First-principles data

Calculations on ZrMoN in P4/nmm with anisotropic Eliashberg theory in r²SCAN yield a r2SCAN superconducting critical temperature from the anisotropic Eliashberg equations with any spin–orbit coupling (SOC) correction applied of 1.9 K.
Calculations on Ho3GeSe2 in Immm with anisotropic Eliashberg theory in r²SCAN yield a r2SCAN superconducting critical temperature from the anisotropic Eliashberg equations with any spin–orbit coupling (SOC) correction applied of 0.0 K.
With anisotropic Eliashberg theory in r²SCAN, we obtain for La3Ni2B2N3 in I4/mmm a r2SCAN superconducting critical temperature from the anisotropic Eliashberg equations with any spin–orbit coupling (SOC) correction applied of 1.8 K.
With anisotropic Eliashberg theory in r²SCAN, we obtain for TiAl3 in I4/mmm a r2SCAN superconducting critical temperature from the anisotropic Eliashberg equations with any spin–orbit coupling (SOC) correction applied of 0.0 K.